BaIn2Se4 (#97) / MACE-MPA-0 (machine-learned potential) / unit cell volume (14 atoms) 459.9 Å³
Heusler LiNi2Ge / DFT-r2SCAN / unit cell volume 177.1 Å³ / number of formula units Z 4
magnetite (iron(II,III) oxide) / LAK / unit-cell volume (Z = 8) 603.7 Å³ / volume per atom 10.78 Å³
As2OSe2 (#129) / MACE-MPA-0+D3(BJ) (machine-learned potential) / cell volume 186.1 Å³ / number of atoms in the cell 10 / volume per atom 18.61 Å³